Computed values

Ba2PdF6 in Cmce, free holes; HSE06+SOC (remark: The holes are so heavy that they may hop rather than move in bands, which the calculation assumes); Seebeck coefficient at 900 K (doping 1e+18 per cm³) 810 μV/K; Seebeck coefficient at 900 K (doping 1e+19 per cm³) 612 μV/K; Seebeck coefficient at 900 K (doping 1e+20 per cm³) 413 μV/K; Seebeck coefficient at 900 K (doping 1e+21 per cm³) 208 μV/K
InGaO3 in R-3, electrons; HSE06+SOC; Seebeck coefficient at 900 K (doping 1e+18 per cm³) -448 μV/K; Seebeck coefficient at 900 K (doping 1e+19 per cm³) -255 μV/K; Seebeck coefficient at 900 K (doping 1e+20 per cm³) -95 μV/K
AgCu2VSe4 in P-42m, free holes; HSE06+SOC; Seebeck coefficient at 900 K (doping 1e+18 per cm³) 702 μV/K; Seebeck coefficient at 900 K (doping 1e+19 per cm³) 504 μV/K; Seebeck coefficient at 900 K (doping 1e+20 per cm³) 309 μV/K; Seebeck coefficient at 900 K (doping 1e+21 per cm³) 130 μV/K
Sr3GeS4 in Pmn2_1, electron carriers; HSE06+SOC; Seebeck coefficient at 900 K (doping 1e+18 per cm³) -627 μV/K; Seebeck coefficient at 900 K (doping 1e+19 per cm³) -429 μV/K; Seebeck coefficient at 900 K (doping 1e+20 per cm³) -239 μV/K; Seebeck coefficient at 900 K (doping 1e+21 per cm³) -107 μV/K
LiInSiO4 in Pnma, holes; HSE06+SOC; Seebeck coefficient at 900 K (doping 1e+18 per cm³) 844 μV/K; Seebeck coefficient at 900 K (doping 1e+19 per cm³) 646 μV/K; Seebeck coefficient at 900 K (doping 1e+20 per cm³) 448 μV/K; Seebeck coefficient at 900 K (doping 1e+21 per cm³) 250 μV/K
Sc2Pt3Si2 in Pbam, holes; HSE06+SOC; Seebeck coefficient at 900 K (doping 1e+18 per cm³) 21 μV/K; Seebeck coefficient at 900 K (doping 1e+19 per cm³) 21 μV/K; Seebeck coefficient at 900 K (doping 1e+20 per cm³) 23 μV/K; Seebeck coefficient at 900 K (doping 1e+21 per cm³) 25 μV/K
La11Y5O24 in C2, holes; HSE06+SOC; Seebeck coefficient at 900 K (doping 1e+18 per cm³) 775 μV/K; Seebeck coefficient at 900 K (doping 1e+19 per cm³) 577 μV/K; Seebeck coefficient at 900 K (doping 1e+20 per cm³) 380 μV/K; Seebeck coefficient at 900 K (doping 1e+21 per cm³) 193 μV/K
alpha-SrGe(PO4)2, electron carriers; r2SCAN+SOC; Seebeck coefficient at 900 K (doping 1e+18 per cm³) -616 μV/K; Seebeck coefficient at 900 K (doping 1e+19 per cm³) -419 μV/K; Seebeck coefficient at 900 K (doping 1e+20 per cm³) -235 μV/K; Seebeck coefficient at 900 K (doping 1e+21 per cm³) -114 μV/K